Calculated properties

[r²SCAN] Nb₂CoRh in P4/mmm: highest spin moment in any atom-centred sphere = 1.50 μB
[GGA-PBEsol] Au₇Sn in Fm-3m: softest optical mode frequency at q = 0 (negative if unstable) = 38.77 1/cm, EPC constant λ = 0.429, electron mean free path at 300 K = 9.403 nm
[r2SCAN+rVV10] Y₈GaGe₃Se₄ in R-3m: (ρλ)_max (worst transport axis) = 73.8 ×10⁻¹⁶ Ω m²
[SevenNet-l3i5 (machine-learned potential)] Gd₃Pt₂AuIn₃ in P-62m, at the lattice parameters of La₃Pt₂AuIn₃: elastic constant C44 = 19.56 GPa, Hill-averaged Poisson ratio = 0.380, longitudinal sound speed in the polycrystalline material = 2.748 km s⁻¹, polycrystalline shear wave velocity = 1.210 km s⁻¹, θ_D^el = 139.4 K
[r²SCAN] Ba₂Ta₁₅O₃₂ in R-3, 300 K: size of cubic forces relative to harmonic forces in per cent for classical thermal motion = 15, 4ph percentage of the scattering rate of heat-carrying modes = 5, tunnelling contribution as a percentage of thermal conductivity = 16
[r²SCAN] AgBS2 in P21: shear modulus μ = 13.1 GPa, modulus of elasticity in tension = 35.0 GPa, negative ratio of transverse to axial strain = 0.34, mass density = 3.96 g/cm³, bulk modulus of elasticity = 31.3 GPa, universal elastic anisotropy (A_U) = 3.6
[r2SCAN+SOC] Ba3CaTi4O10 in I4/mmm: magnetic moment per atom = 0.04 μB/atom
[r2SCAN shifted to the HSE06 gap] Rb₃IrF₆ in C2/m: long-wavelength index of refraction = 1.51, ion-clamped dielectric constant = 2.27, real part of the complex refractive index at 589 nm = 1.52, long-wavelength birefringence = 0.007, birefringence value (Δn) at λ = 589 nm = 0.007, Abbe's number = 76
[r2SCAN+rVV10] BaAgAmSe₃ in Cmcm: magnetic moment per atom = 1.00 μB/atom
[r²SCAN] ScZrLiZn in P4mm: electronic density of states near the Fermi level (within about 0.2 eV) = 0.944 states/eV per atom, average Fermi velocity = 1.703 10⁵ m/s, intraband plasma frequency ω_p (isotropic average) = 2.095 eV, unscreened plasma energy in the basal plane = 2.079 eV, Drude ħω_p (c-axis component) = 2.127 eV, directionally averaged resistivity–mean free path product = 24.11 10⁻¹⁶ Ω m²
[r2SCAN+rVV10 shifted to the HSE06 gap] CsKCu₂I₄ in I222: long-wavelength index of refraction = 1.89, ion-clamped dielectric constant = 3.58, real part of the complex refractive index at 589 nm = 1.96, long-wavelength birefringence = 0.024, birefringence value (Δn) at λ = 589 nm = 0.010, Abbe's number = 17
[r²SCAN] Ti₄MoC₄ in I4/m: shear modulus μ = 154 GPa, modulus of elasticity in tension = 377 GPa, negative ratio of transverse to axial strain = 0.23, mass density = 5.54 g/cm³, bulk modulus of elasticity = 230 GPa, universal elastic anisotropy (A_U) = 0.16
[r2SCAN+rVV10] RbCu₃Se₂ in P-3m1, 300 K: a-axis lattice thermal conductivity of a single 100 nm grain = 1.4 W/m·K, lattice thermal conductivity κ_L of an individual 100 nm crystallite along the b axis = 1.4 W/m·K, c-axis lattice thermal conductivity of a single 100 nm grain = 0.95 W/m·K
[r²SCAN] VNi₂Ir in I-4m2: density of states at the Fermi energy = 0.75 per eV per atom
[HSE06+D3] O1-NiO₂, uniaxial strain ∥ [1-100]: -1.6%: mean atomic volume = 10.0 Å³ per atom
[r²SCAN] Ca₂MnRh₄Ge₃ in P-4m2: mean Bader atomic volume of calcium = 13.3 Å³, mean Bader atomic volume of manganese = 13.2 Å³, mean Bader atomic volume of rhodium = 21.5 Å³, mean Bader atomic volume of germanium = 17.4 Å³